compound & space group & theory & remark & result \\
\hline
Sn$_8$Ge$_{23}$TcTe$_{32}$ & Cm & r2SCAN+rVV10 & - & magnetic moment 0.00 μB per formula unit \\
PrSbTe & P4/nmm & r2SCAN+rVV10 & 4f moments left out & total magnetic moment 0.00 μB per formula unit \\
Ca5Si2N6 & C2/m & r²SCAN & - & magnetic moment 0.00 μB per formula unit \\
lawrencite (FeCl$_2$) & R-3m & r²SCAN & in its own antiferromagnetic order & magnetic moment 0.00 μB per formula unit \\
Cd$_{14}$O$_{25}$B$_8$ & P1 & r²SCAN & - & magnetic moment 0.00 μB/formula unit \\
W$_6$BeO$_{12}$ & R-3 & r²SCAN & - & total magnetic moment 0.00 μB per formula unit \\
RuFe$_7$ & Fm-3m & GGA-PBEsol & another spin order may be lower & magnetic moment per formula unit 0.97 μB \\
WMoTa$_4$O$_{12}$ & C2/m & HSE & another spin order may be lower & magnetic moment per formula unit 4.00 μB \\
V$_5$MnN$_3$ & Cm & r²SCAN & - & magnetic moment per formula unit 0.00 μB \\
Cs3LuBr6 & P21/c & r2SCAN+rVV10 & - & total spin moment per formula unit 0.00 μB \\
Cr3Au5 & Cmmm & r²SCAN & not the ground state & net moment per formula unit 13.01 μB \\
Ti$_3$W$_4$ & I4mm & r²SCAN & another spin order may be lower & magnetic moment per formula unit 2.35 μB \\
ZrIn & P4/mmm & r²SCAN & - & magnetic moment 0.00 μB/formula unit \\
Rb$_3$P$_6$N$_{11}$ & P4bm & GGA-PBEsol & - & total magnetic moment 0.00 μB/formula unit \\
NiPtSmSi$_2$ & I4mm & GGA-PBEsol & another spin order may be lower & total magnetic moment 5.62 μB per formula unit \\
PdHoAs & Pnma & r²SCAN & 4f moments left out & net moment 0.00 μB/formula unit \\
Bi$_2$Ba$_4$O & I4mm & r²SCAN & - & total magnetic moment per formula unit 0.00 μB \\
CrZnF$_6$ & R-3 & r2SCAN+U & - & total magnetization per formula unit 2.0 Bohr magnetons \\
Au$_3$NiY$_4$ & Amm2 & r²SCAN & - & magnetic moment 0.00 μB per formula unit \\
AlIrSi & Cmce & r²SCAN & - & total magnetic moment 0.00 μB/formula unit \\
Ta$_2$Hf$_3$Ge$_3$C & I-42m & r²SCAN & - & total spin moment 0.00 μB per formula unit \\
SnMgNaKSe$_4$ & P422 & r2SCAN+rVV10 & - & net magnetic moment 0.00 μB per formula unit \\
MnRu2RhGa2 & C2/m & AM05 & not the ground state & total spin moment per formula unit 3.00 μB \\
AuRbI$_2$ & C2/c & r2SCAN+rVV10 & - & total spin moment per formula unit 0.00 μB \\